DFT results

Compound	Space group	Functional	Volume of the unit cell (hexagonal axes) [Å³]	Number of atoms in the cell
Rb31GaB2F8Br24Cl6	R3m, rhombohedral	r²SCAN+rVV10	7586	216